| formula | space group | case | method | result |
|---|---|---|---|---|
| Pb<sub>3</sub>MgLi<sub>2</sub> | P4/mmm, tetragonal | wavelength: 633, thickness: 10 | DFT (PBEsol) | CIELAB yellow-blue coordinate b* 23; C*<sub>ab</sub> 24; fraction of incident solar radiation absorbed by a flat surface 13 %; light transmittance τ<sub>v</sub> of a layer of thickness 10 nm under daylight illumination 48 %; width of the hyperbolic energy window 0.00 eV; ΔR between polarizations at 633 nm 1 points |
| In<sub>2</sub>CaTe | I4/mmm, tetragonal | wavelength: 633, thickness: 10 | DFT (PBEsol) | CIELAB yellow-blue coordinate b* 3; C*<sub>ab</sub> 4; fraction of incident solar radiation absorbed by a flat surface 33 %; light transmittance τ<sub>v</sub> of a layer of thickness 10 nm under daylight illumination 21 %; width of the hyperbolic energy window 0.00 eV; ΔR between polarizations at 633 nm 3 points |
| Zr6RuSb2 | P-62m | wavelength: 633, thickness: 10 | r2SCAN meta-GGA | CIELAB yellow-blue coordinate b* 4; C*<sub>ab</sub> 4; fraction of incident solar radiation absorbed by a flat surface 43 %; light transmittance τ<sub>v</sub> of a layer of thickness 10 nm under daylight illumination 24 %; width of the hyperbolic energy window 0.00 eV; ΔR between polarizations at 633 nm 2 points |
| Li2Y2S3 | R-3m | wavelength: 633, thickness: 10 | DFT (PBEsol) | CIELAB yellow-blue coordinate b* 23; C*<sub>ab</sub> 36; fraction of incident solar radiation absorbed by a flat surface 49 %; visible light transmittance of a 10 nm thick film 33 %; width of the hyperbolic energy window 1.19 eV |
| Ag<sub>28</sub>O<sub>9</sub> | P-42m, tetragonal | wavelength: 555, thickness: 200 | r2SCAN meta-GGA | CIELAB yellow-blue coordinate b* 12; C*<sub>ab</sub> 17; fraction of incident solar radiation absorbed by a flat surface 58 %; light transmittance τ<sub>v</sub> of a layer of thickness 200 nm under daylight illumination 1 %; width of the hyperbolic energy window 0.31 eV; ΔR between polarizations at 555 nm 23 points |
| Zr3P2Te | R-3m | wavelength: 633, thickness: 10 | DFT (PBEsol) | CIELAB yellow-blue coordinate b* 10; C*<sub>ab</sub> 11; fraction of incident solar radiation absorbed by a flat surface 44 %; light transmittance τ<sub>v</sub> of a layer of thickness 10 nm under daylight illumination 33 %; width of the hyperbolic energy window 0.00 eV; ΔR between polarizations at 633 nm 9 points |
| Sn<sub>5</sub>AgSb<sub>3</sub>P | R3m, rhombohedral | wavelength: 633, thickness: 10 | r2SCAN meta-GGA | CIELAB yellow-blue coordinate b* 0.00; C*<sub>ab</sub> 1; fraction of incident solar radiation absorbed by a flat surface 21 %; light transmittance τ<sub>v</sub> of a layer of thickness 10 nm under daylight illumination 12 %; width of the hyperbolic energy window 0.00 eV; ΔR between polarizations at 633 nm 1 points |
| Zn<sub>6</sub>Lu<sub>3</sub>K<sub>2</sub>Ge<sub>4</sub> | P-3m1, trigonal | wavelength: 633, thickness: 10 | r2SCAN meta-GGA | CIELAB yellow-blue coordinate b* -5; C*<sub>ab</sub> 6; fraction of incident solar radiation absorbed by a flat surface 52 %; light transmittance τ<sub>v</sub> of a layer of thickness 10 nm under daylight illumination 25 %; width of the hyperbolic energy window 0.40 eV; ΔR between polarizations at 633 nm 7 points |
| W2B7 | P-3m1 | wavelength: 633, thickness: 10 | r2SCAN meta-GGA | CIELAB yellow-blue coordinate b* 7; C*<sub>ab</sub> 7; fraction of incident solar radiation absorbed by a flat surface 50 %; light transmittance τ<sub>v</sub> of a layer of thickness 10 nm under daylight illumination 25 %; width of the hyperbolic energy window 0.00 eV; ΔR between polarizations at 633 nm 25 points |
| CaTl2In | P4/mmm | wavelength: 633, thickness: 10 | DFT (PBEsol) | CIELAB yellow-blue coordinate b* 5; C*<sub>ab</sub> 5; fraction of incident solar radiation absorbed by a flat surface 16 %; light transmittance τ<sub>v</sub> of a layer of thickness 10 nm under daylight illumination 31 %; width of the hyperbolic energy window 0.00 eV; ΔR between polarizations at 633 nm 1 points |
| Ir<sub>2</sub>Tc | Cmcm, orthorhombic | wavelength: 633, thickness: 10 | r2SCAN meta-GGA | CIELAB yellow-blue coordinate b* -3; C*<sub>ab</sub> 3; fraction of incident solar radiation absorbed by a flat surface 31 %; light transmittance τ<sub>v</sub> of a layer of thickness 10 nm under daylight illumination 9 %; width of the hyperbolic energy window 0.00 eV; ΔR between polarizations at 633 nm 10 points |
| BiIn<sub>13</sub>Ba<sub>2</sub>Te<sub>2</sub> | Cmcm, orthorhombic | wavelength: 633, thickness: 10 | r2SCAN+rVV10 | CIELAB yellow-blue coordinate b* 2; C*<sub>ab</sub> 3; fraction of incident solar radiation absorbed by a flat surface 17 %; light transmittance τ<sub>v</sub> of a layer of thickness 10 nm under daylight illumination 25 %; width of the hyperbolic energy window 0.17 eV; ΔR between polarizations at 633 nm 10 points |
| Sc<sub>2</sub>SF<sub>2</sub> | P-3m1, trigonal | wavelength: 633, thickness: 10 | DFT (PBEsol) | CIELAB yellow-blue coordinate b* 7; C*<sub>ab</sub> 7; fraction of incident solar radiation absorbed by a flat surface 41 %; visible light transmittance of a 10 nm thick film 47 %; width of the hyperbolic energy window 0.97 eV |
| Al<sub>5</sub>Pd<sub>2</sub>Ba | Immm, orthorhombic | wavelength: 633, thickness: 10 | DFT (PBEsol) | CIELAB yellow-blue coordinate b* 3; C*<sub>ab</sub> 4; fraction of incident solar radiation absorbed by a flat surface 37 %; light transmittance τ<sub>v</sub> of a layer of thickness 10 nm under daylight illumination 22 %; width of the hyperbolic energy window 0.00 eV; ΔR between polarizations at 633 nm 8 points |
| ordered Ba<sub>0.5</sub>Sr<sub>0.5</sub> | Pm-3m, cubic | wavelength: 633, thickness: 10 | r2SCAN meta-GGA | CIELAB yellow-blue coordinate b* 12; C*<sub>ab</sub> 12; fraction of incident solar radiation absorbed by a flat surface 39 %; light transmittance τ<sub>v</sub> of a layer of thickness 10 nm under daylight illumination 58 %; width of the hyperbolic energy window 0.00 eV; ΔR between polarizations at 633 nm 0 points |
| Y3ZnC | Cmcm | wavelength: 532, thickness: 10 | DFT (PBEsol) | CIELAB yellow-blue coordinate b* 6; C*<sub>ab</sub> 6; fraction of incident solar radiation absorbed by a flat surface 48 %; light transmittance τ<sub>v</sub> of a layer of thickness 10 nm under daylight illumination 39 %; width of the hyperbolic energy window 0.00 eV; ΔR between polarizations at 532 nm 3 points |
| Al<sub>8</sub>CuPt<sub>3</sub> | I4/mmm, tetragonal | wavelength: 532, thickness: 10 | r2SCAN meta-GGA | CIELAB yellow-blue coordinate b* 27; C*<sub>ab</sub> 28; fraction of incident solar radiation absorbed by a flat surface 18 %; light transmittance τ<sub>v</sub> of a layer of thickness 10 nm under daylight illumination 55 %; width of the hyperbolic energy window 0.00 eV; ΔR between polarizations at 532 nm 0 points |
| Sr2In | I4/mmm | wavelength: 555, thickness: 10 | DFT (PBEsol) | CIELAB yellow-blue coordinate b* 8; C*<sub>ab</sub> 11; fraction of incident solar radiation absorbed by a flat surface 36 %; light transmittance τ<sub>v</sub> of a layer of thickness 10 nm under daylight illumination 53 %; width of the hyperbolic energy window 0.00 eV; ΔR between polarizations at 555 nm 20 points |
| rutile IrO<sub>2</sub> | - | wavelength: 633, thickness: 200 | DFT (PBEsol) | CIELAB yellow-blue coordinate b* -13; C*<sub>ab</sub> 17; fraction of incident solar radiation absorbed by a flat surface 61 %; light transmittance τ<sub>v</sub> of a layer of thickness 200 nm under daylight illumination 5 %; width of the hyperbolic energy window 0.00 eV; ΔR between polarizations at 633 nm 17 points |
| Th<sub>3</sub>YC<sub>2</sub> | R3m, rhombohedral | wavelength: 633, thickness: 10 | DFT (PBEsol) | CIELAB yellow-blue coordinate b* 5; C*<sub>ab</sub> 5; fraction of incident solar radiation absorbed by a flat surface 38 %; light transmittance τ<sub>v</sub> of a layer of thickness 10 nm under daylight illumination 29 %; width of the hyperbolic energy window 0.00 eV; ΔR between polarizations at 633 nm 6 points |
| CoZr<sub>6</sub>Sb<sub>2</sub> | P-62m, hexagonal | wavelength: 633, thickness: 10 | r2SCAN meta-GGA | CIELAB yellow-blue coordinate b* 6; C*<sub>ab</sub> 7; fraction of incident solar radiation absorbed by a flat surface 45 %; light transmittance τ<sub>v</sub> of a layer of thickness 10 nm under daylight illumination 24 %; width of the hyperbolic energy window 0.00 eV; ΔR between polarizations at 633 nm 7 points |